DFT results

Cl₄Gd₂Se (C2/c) by r2SCAN -> hole effective mass along the c axis 0.52 mₑ
O₃Pb₂ (P2₁/c) by r2SCAN+SOC -> calculated direct gap Eg,dir 1.513 eV
FeGa₂S₄ (I-42m) by HSE06 -> ε∞ 5.52, refraction index 2.35, linear birefringence 0.025, sub-gap reflectivity R 0.162, electronic dipole polarizability 21.1 Å³ per formula unit
BaBr₆CdRb₂ (P2₁/c) by r2SCAN+rVV10 -> 4p orbital population per Br atom (occupied states) 5.7, band center ε_4p − E_VBM of occupied Br states -0.72 eV
Al₃Fe (P4₂/mnm), conduction electrons by r2SCAN + spin-orbit coupling (remark: The undoped crystal's own electrons and holes change the coefficient by 10 μV/K or more up to 10¹⁸ per cm³ at 300 K, up to 10²⁰ at 600 K and up to 10²⁰ at 900 K, and the second set's often at heavier doping and lower temperature too. Those values, of which some even have their sign reversed, hang on the gap, and on giving electrons and holes the same relaxation time. HSE06 gives these bands a gap of 0.65 eV) -> Seebeck coefficient at room temperature and a carrier concentration of 1e+18 cm⁻³ -460 μV/K, Seebeck coefficient at room temperature and a carrier concentration of 1e+19 cm⁻³ -364 μV/K, Seebeck coefficient at room temperature and a carrier concentration of 1e+20 cm⁻³ -178 μV/K, Seebeck coefficient at room temperature and a carrier concentration of 1e+21 cm⁻³ -66 μV/K
AlCuHfNi (P-3m1) by TM (remark: doubtful: it includes the strain energy of another functional's geometry) -> formation energy -0.47 eV/atom
MgS₄Y₂ (Cmc2₁) by r2SCAN -> largest squared electromechanical coupling factor for thickness-shear vibration 0.2 %, maximum effective transverse piezoelectric coefficient e31,f 0.31 C m⁻², maximum harvesting FOM (e31,f)²/(ε_0ε_r) 0.62 GPa
ZnTi(BO3)2 (P21/c), F on O's site, site 4e at 0.06 0.67 0.9, in the growth that favours it most by r2SCAN with HSE06 band edges (remark: further charges may be stable) -> defect formation energy at the valence band maximum (q = +1) -2.84 eV, defect formation energy at the valence band maximum (q = 0) 0.52 eV